Simulation summary

SnRhY in P-62m, #189; r²SCAN; mean atomic volume: 20.9 Å³ per atom
AgBr2Cl in Cm, #8; r²SCAN+rVV10 shifted to the HSE06 gap; refractive index along the b axis at 589 nm: 2.00; refractive index at 589 nm in a direction 31° from the a axis: 2.04; n at 589 nm along the indicatrix axis 33° from the crystallographic c axis: 4.57
AlCaAsO in P63mc, #186, evaluated at temperature T = 600 K; r²SCAN; a-axis lattice thermal conductivity of a single 100 nm grain: 3.9 W/m-K; intragrain lattice thermal conductivity along b for a grain size of 100 nm: 3.9 W/m-K; lattice contribution to the thermal conductivity along c within one grain of size 100 nm: 2.3 W/m-K
Ni2Sc2O7 in Fd-3m; r²SCAN + SOC; r²SCAN bandgap including SOC: 1.00 eV
Nb2VO5 in P-1; r²SCAN+U; mean atomic volume: 12.0 Å³ per atom
enargite-type Cu3PSe4, Cr substituting for Cu, 2a (0, 0.15, 0), allowed μi giving the lowest defect ΔHf; r²SCAN with HSE06 band edges; formation energy with the Fermi level at midgap: 1.87 eV
Cd5SeS4 in R3m, #160, holes; r²SCAN + SOC; thermopower at room temperature for a doping level of 1e+18 cm⁻³: 434 uV/K; thermopower at room temperature for a doping level of 1e+19 cm⁻³: 237 uV/K; thermopower at room temperature for a doping level of 1e+20 cm⁻³: 74 uV/K; thermopower at room temperature for a doping level of 1e+21 cm⁻³: 26 uV/K
FeLaF6 in Fm-3m, #225, -1.6% isotropic strain within the (110) plane; HSE06; calculated band gap: 5.15 eV